Computed values

tetragonal Bi2Al4SeS (I-4m2, #119) / DFT-r2SCAN / volume of the conventional unit cell (16 atoms): 358.2 Å³
NiAs-type LaI / DFT-PBE / volume of the conventional unit cell: 133.0 Å³ / number of atoms in the cell: 4 / volume per atom: 33.25 Å³
rhombohedral TlLiO (R-3m, #166) / HSE06+D3 / volume of the conventional unit cell (hexagonal axes): 271.5 Å³ / number of atoms in the cell: 18
tetragonal VW2Ta3 (P4/mmm, #123) / PET-OMat-S (machine-learned potential) / volume of the conventional unit cell: 100.3 Å³ / number of formula units Z: 1 / volume per atom: 16.72 Å³
monoclinic In4Te7Se3 (P2/m, #10) / r²SCAN+rVV10 / volume of the conventional unit cell: 914.5 Å³ / number of formula units Z: 2
cubic TiGe (F-43m, #216) / DFT-PBEsol / volume of the conventional unit cell (8 atoms): 191.2 Å³
cubic EuLiFr2I6 (Fm-3m, #225) / r²SCAN+rVV10 / volume of the conventional unit cell (Z = 4): 1725 Å³
BaSrFeTaO6 (F-43m) / DFT-r2SCAN (remark: not the ground state) / volume of the conventional unit cell: 519.4 Å³ / number of formula units Z: 4 / volume per atom: 12.99 Å³
tetragonal MgPr2Sb4 (P-4m2, #115) / r²SCAN+rVV10 / volume of the conventional unit cell (7 atoms): 208.5 Å³
triclinic Ga2BaSiTe6 (P1, #1) / HSEsol / volume of the conventional unit cell (Z = 1): 327.2 Å³
trigonal Y2O2Se (P-3m1, #164) / LAK / volume of the conventional unit cell: 89.14 Å³ / number of formula units Z: 1
In4AlAs5 (Cm) / DFT-PBE / volume of the conventional unit cell: 568.1 Å³ / number of formula units Z: 2